Crystal	Space group	Theory	Result
orthorhombic Mg₂Ir₃Si (magnesium iridium silicide)	Cmmm	DFT (r2SCAN)	nearest-neighbour Ir–Si distance 2.46 angstrom; nearest-neighbour Mg–Ir distance 2.65 angstrom
monoclinic Al₂Te₄O₁₁	P2₁/c	DFT (r2SCAN)	nearest-neighbour Te–O distance 1.85 angstrom; nearest-neighbour Al–O distance 1.87 angstrom
monoclinic CsSi₂P₃	C2/c	DFT (r2SCAN)	nearest-neighbour Si–P distance 2.24 angstrom; nearest-neighbour spacing d(Cs–Cs) 3.63 angstrom
monoclinic Rb₃Pb₂NpTe₆ (rubidium lead neptunium telluride)	C2/m	r2SCAN+rVV10	nearest-neighbour Np–Te distance 3.05 angstrom; nearest-neighbour Pb–Te distance 3.22 angstrom; nearest-neighbour Rb–Te distance 3.60 angstrom
orthorhombic La₂CoS (lanthanum cobalt sulfide)	Cmcm	r2SCAN+rVV10	nearest-neighbour spacing d(Co–Co) 2.28 angstrom; nearest-neighbour La–S distance 2.90 angstrom; nearest-neighbour La–Co distance 2.98 angstrom
orthorhombic Ca₅Te₃O₁₄	Cmce	DFT (r2SCAN)	nearest-neighbour Te–O distance 1.87 angstrom; nearest-neighbour Ca–O distance 2.26 angstrom
tetragonal LaAu₅In intermetallic	I-4m2	DFT (r2SCAN)	nearest-neighbour Au–In distance 2.74 angstrom; nearest-neighbour spacing d(Au–Au) 2.81 angstrom; nearest-neighbour La–Au distance 3.14 angstrom
CsAgZrTe3	P21/m	r2SCAN+rVV10	nearest-neighbour Ag–Te distance 2.79 angstrom; nearest-neighbour Zr–Te distance 2.83 angstrom; nearest-neighbour Cs–Te distance 3.74 angstrom